DFT results

Ca₃Na₂O₉Ta₂ [R32]; DFT (r2SCAN); energy above the hull (EAH): 98 meV atom⁻¹; E_coh per atom: 6.09 eV per atom; volumetric mass density: 4.98 g/cm³; E_form (SOC): -2.966 eV per atom
Er₂GeI₂ [P3̄m1]; r2SCAN+rVV10 (remark: 4f levels left out); energy above the hull (EAH): 0.0 meV atom⁻¹; volumetric mass density: 6.96 g/cm³; E_form (SOC): -1.399 eV per atom
cubic perovskite lead metagermanate; DFT (r2SCAN); energy above the hull (EAH): 177 meV atom⁻¹; E_coh per atom: 4.51 eV per atom; volumetric mass density: 9.61 g/cm³; E_form (SOC): -1.400 eV per atom [experiment: PbGeO3 (phase not stated): density 6.54 g/cm³ (single crystal)]
Li₄S₈Ti₃U [R3̄m]; DFT (r2SCAN); energy above the hull (EAH): 19 meV atom⁻¹; E_coh per atom: 4.74 eV per atom; volumetric mass density: 3.95 g/cm³; E_form (SOC): -1.652 eV per atom
B2Cl4 [Pbca]; r2SCAN+rVV10; energy above the hull (EAH): 107 meV atom⁻¹; E_coh per atom: 3.91 eV per atom; volumetric mass density: 1.98 g/cm³
C₆H₆Li₂O₆ [C2/m]; r2SCAN+rVV10; energy above the hull (EAH): 170 meV atom⁻¹; E_coh per atom: 4.96 eV per atom; volumetric mass density: 1.79 g/cm³
Cr3SCl7 [P3m1]; r2SCAN+U+rVV10; energy above the hull (EAH): 14 meV atom⁻¹; volumetric mass density: 3.07 g/cm³
SrCaMgAsP [Cmc21]; r2SCAN+rVV10; energy above the hull (EAH): 1 meV atom⁻¹; E_coh per atom: 3.80 eV per atom; volumetric mass density: 3.39 g/cm³
Sr2La2CuMnO8 [C2/m]; r2SCAN+U; energy above the hull (EAH): 7 meV atom⁻¹; volumetric mass density: 6.26 g/cm³
CrFrO₈Se₂ [R3̄]; r2SCAN+U; energy above the hull (EAH): 0.0 meV atom⁻¹; volumetric mass density: 4.63 g/cm³; E_form (SOC): -1.372 eV per atom
Cs2S3 [Cmc21]; r2SCAN+rVV10; energy above the hull (EAH): 0.0 meV atom⁻¹; E_coh per atom: 3.18 eV per atom; volumetric mass density: 3.60 g/cm³ [experiment: density 3.47 g/cm³]
Cs4OsO6 [R-3c]; DFT (r2SCAN); energy above the hull (EAH): 0.0 meV atom⁻¹; E_coh per atom: 4.08 eV per atom; volumetric mass density: 5.50 g/cm³; E_form (SOC): -1.542 eV per atom
C13H16N2O4 [P21]; r2SCAN+rVV10; energy above the hull (EAH): 211 meV atom⁻¹; E_coh per atom: 4.79 eV per atom; volumetric mass density: 1.52 g/cm³
AlCl₆In₂K [P3̄m1]; r2SCAN+rVV10; energy above the hull (EAH): 66 meV atom⁻¹; E_coh per atom: 3.37 eV per atom; volumetric mass density: 2.69 g/cm³
Br₂Cl₄Fr₂Po [I4/mmm]; r2SCAN+rVV10; energy above the hull (EAH): 3 meV atom⁻¹; volumetric mass density: 5.13 g/cm³; E_form (SOC): -1.490 eV per atom
Y2NBr3 [C2/m]; r2SCAN+rVV10; energy above the hull (EAH): 9 meV atom⁻¹; E_coh per atom: 5.11 eV per atom; volumetric mass density: 4.70 g/cm³
Tl5I4Cl [I4]; r2SCAN+rVV10; energy above the hull (EAH): 34 meV atom⁻¹; E_coh per atom: 2.68 eV per atom; volumetric mass density: 6.54 g/cm³; E_form (SOC): -0.704 eV per atom
Na₂PaS₆U₂ [C2/m]; r2SCAN+rVV10; energy above the hull (EAH): 76 meV atom⁻¹; E_coh per atom: 5.34 eV per atom; volumetric mass density: 5.64 g/cm³; E_form (SOC): -1.732 eV per atom
K₂O₄Re [C2/m]; DFT (r2SCAN); energy above the hull (EAH): 33 meV atom⁻¹; E_coh per atom: 4.88 eV per atom; volumetric mass density: 4.28 g/cm³; E_form (SOC): -1.926 eV per atom
Ba3PbBi6Se13 [P21/m]; r2SCAN+rVV10; energy above the hull (EAH): 0.0 meV atom⁻¹; E_coh per atom: 3.63 eV per atom; volumetric mass density: 6.96 g/cm³; E_form (SOC): -0.936 eV per atom [experiment: density 7.081 g/cm³ (monoclinic, 168 K, X-ray density from cell)]
calcium thiogallate (CaGa₂S₄) [P2₁/c]; DFT (r2SCAN); energy above the hull (EAH): 0.0 meV atom⁻¹; E_coh per atom: 4.11 eV per atom; volumetric mass density: 3.21 g/cm³
Ca₅Ge₂N₆ [C2/m]; DFT (r2SCAN); energy above the hull (EAH): 0.0 meV atom⁻¹; E_coh per atom: 4.54 eV per atom; volumetric mass density: 3.68 g/cm³
Cl₂PtTe [P2₁/m]; r2SCAN+rVV10; energy above the hull (EAH): 7 meV atom⁻¹; E_coh per atom: 3.44 eV per atom; volumetric mass density: 6.47 g/cm³; E_form (SOC): -0.604 eV per atom
UNCl [P4/nmm]; DFT (r2SCAN); energy above the hull (EAH): 0.0 meV atom⁻¹; E_coh per atom: 5.89 eV per atom; volumetric mass density: 8.77 g/cm³; E_form (SOC): -2.041 eV per atom
BeBrCl [Ima2]; r2SCAN+rVV10; energy above the hull (EAH): 10 meV atom⁻¹; E_coh per atom: 3.64 eV per atom; volumetric mass density: 2.85 g/cm³
Cs₃F₂I [Immm]; r2SCAN+rVV10; energy above the hull (EAH): 24 meV atom⁻¹; E_coh per atom: 3.45 eV per atom; volumetric mass density: 4.28 g/cm³; E_form (SOC): -2.519 eV per atom
Ba₂I₂Po [P3̄m1]; r2SCAN+rVV10; energy above the hull (EAH): 58 meV atom⁻¹; E_coh per atom: 3.91 eV per atom; volumetric mass density: 5.10 g/cm³; E_form (SOC): -1.895 eV per atom
KO₈PrS₂ [P1̄]; DFT (r2SCAN) (remark: 4f levels left out); energy above the hull (EAH): 0.0 meV atom⁻¹; volumetric mass density: 3.86 g/cm³ [experiment: density 3.9 g/cm³ (X-ray density)]
Ca₃Ce₂P₆Zr [C2/m]; DFT (r2SCAN); energy above the hull (EAH): 9 meV atom⁻¹; E_coh per atom: 4.85 eV per atom; volumetric mass density: 3.98 g/cm³
AgAuF4 [Immm]; r2SCAN+rVV10; energy above the hull (EAH): 131 meV atom⁻¹; E_coh per atom: 2.92 eV per atom; volumetric mass density: 6.79 g/cm³; E_form (SOC): -1.179 eV per atom
F₆Na₃NbO [P2₁2₁2₁]; DFT (r2SCAN); energy above the hull (EAH): 0.0 meV atom⁻¹; E_coh per atom: 4.79 eV per atom; volumetric mass density: 3.58 g/cm³
BPBr6 [Pnma]; r2SCAN+rVV10; energy above the hull (EAH): 0.0 meV atom⁻¹; E_coh per atom: 2.86 eV per atom; volumetric mass density: 3.72 g/cm³